DFT results

[r²SCAN] Sn2AlAu2 (Cmc21, no. 36): spectral width of the hyperbolic regime = 0.00 eV, absorptive part ε2 of the interband dielectric function averaged from 800 to 2500 nm = 44
[r²SCAN] Ag2Pd4Ni (Cmmm, no. 65): spectral width of the hyperbolic regime = 0.00 eV, absorptive part ε2 of the interband dielectric function averaged from 800 to 2500 nm = 38
[r²SCAN] LaAg4ZnAl2 (R-3m): spectral width of the hyperbolic regime = 0.00 eV, absorptive part ε2 of the interband dielectric function averaged from 800 to 2500 nm = 46
[r²SCAN] Ga4Pt3MgBa2 (P-4m2, no. 115): spectral width of the hyperbolic regime = 0.00 eV, absorptive part ε2 of the interband dielectric function averaged from 800 to 2500 nm = 34